Computed values

When Si on N's site in beta-Si3N4 in P63/m is calculated with PBE0, the (+1/+2) level relative to the valence band maximum is 0.59 eV and the (-1/+1) level relative to the valence band maximum is 3.62 eV.
When V_S in ordered Mg0.4Zn0.6Se0.2S0.8 in I-4m2, No. 119 (site 4f at 0 0.5 0.05) is calculated with HSE06 hybrid DFT (remark: further charges may be stable), the (0/+2) level relative to the valence band maximum is 1.98 eV, the (0/+2) level's depth below the conduction band minimum is 1.55 eV, the (-2/0) level relative to the valence band maximum is 3.24 eV and the (-2/0) level's depth below the conduction band minimum is 0.29 eV.
We ran r2SCAN with HSE06 band edges on P_Ga in ordered Ga0.2Al0.8P in Imm2, No. 44 and found that its (+1/+2) level relative to the valence band maximum is 1.24 eV, its (+1/+2) level's depth below the conduction band minimum is 1.03 eV, its (0/+1) level relative to the valence band maximum is 1.50 eV, its (0/+1) level's depth below the conduction band minimum is 0.78 eV, its (-1/0) level relative to the valence band maximum is 2.24 eV and its (-1/0) level's depth below the conduction band minimum is 0.03 eV.
We ran HSE06 hybrid DFT on Cu vacancy in CuScHfSe4 in Imma and found that its (-1/0) level relative to the valence band maximum is 0.00 eV and its (-1/0) level's depth below the conduction band minimum is 0.59 eV.
When Sn_In in ordered In0.5Al0.5Sb in I-42d, No. 122 is calculated with HSE06 hybrid DFT (remark: further charges may be stable), the (0/+1) level relative to the valence band maximum is 1.26 eV and the (0/+1) level's depth below the conduction band minimum is 0.07 eV.
We ran HSE06 hybrid DFT on P_Si in glassy O0.4545Hf0.1818Si0.1818N0.1818 (mean over sites) (remark: this method failed its lab check in oxides; a learned potential made the glass; the carrier often lies away from the defect) and found that its (0/+1) level relative to the valence band maximum is 3.69 eV, its (0/+1) level's depth below the conduction band minimum is 0.70 eV, its (-1/0) level relative to the valence band maximum is 2.65 eV and its (-1/0) level's depth below the conduction band minimum is 1.73 eV.
When Cr_Zn in ordered Cd0.5Zn0.5Te in R3m, No. 160 is calculated with HSE06 hybrid DFT, the (-1/0) level relative to the valence band maximum is 1.22 eV and the (-1/0) level's depth below the conduction band minimum is 0.47 eV.
When interstitial H in BeAs2 in C2/c is calculated with r2SCAN with HSE06 band edges (remark: further charges may be stable), the (-1/+1) level relative to the valence band maximum is 0.66 eV and the (-1/+1) level's depth below the conduction band minimum is 0.35 eV.
When the N_S-Nb_W complex in tungstenite (WS2) in P6_3/mmc, No. 194 is calculated with HSE06 hybrid DFT, the (-1/0) level relative to the valence band maximum is 0.25 eV, the (-1/0) level's depth below the conduction band minimum is 1.26 eV, the (-2/-1) level relative to the valence band maximum is 0.79 eV and the (-2/-1) level's depth below the conduction band minimum is 0.72 eV.
When N_S in skutterudite Co2Ge3S3 (site 18f at 0.02 0.84 0.83) is calculated with r2SCAN with HSE06 band edges, the (-1/0) level relative to the valence band maximum is 0.01 eV and the (-1/0) level's depth below the conduction band minimum is 1.18 eV.
We ran DD-RSH-CAM on In_Cd in ordered Hg0.25Cd0.75Se in P-43m, No. 215 and found that its (0/+1) level relative to the valence band maximum is 1.44 eV and its (0/+1) level's depth below the conduction band minimum is 0.00 eV.
When V_Ca in CaMgP2O7 in P-1, No. 2 is calculated with r2SCAN with HSE06 band edges, the (-2/-1) level relative to the valence band maximum is 2.38 eV and the (-2/-1) level's depth below the conduction band minimum is 4.83 eV.
We ran HSE06 hybrid DFT on Mg on Sb's site in CsSbPo2 in P21/c and found that its (-1/+1) level relative to the valence band maximum is 0.39 eV and its (-1/+1) level's depth below the conduction band minimum is 0.36 eV.
We ran HSE06 hybrid DFT on Tm_Sr in Ba5SrO6 in C2/m, No. 12 (remark: 4f levels left out) and found that its (0/+1) level relative to the valence band maximum is 3.48 eV and its (0/+1) level's depth below the conduction band minimum is 0.00 eV.
When Mg on Y's site in YAG (Y3Al5O12) in Ia-3d is calculated with r2SCAN with HSE06 band edges (remark: further charges may be stable), the (-1/0) level relative to the valence band maximum is 1.63 eV and the (-1/0) level's depth below the conduction band minimum is 4.63 eV.
We ran r2SCAN with HSE06 band edges on Nd on Sr's site in Sr3Ga2P4 in C2/c (site 4e at 0 0.1 0.25) (remark: further charges may be stable; 4f levels left out) and found that its (0/+1) level relative to the valence band maximum is 1.49 eV and its (0/+1) level's depth below the conduction band minimum is 0.28 eV.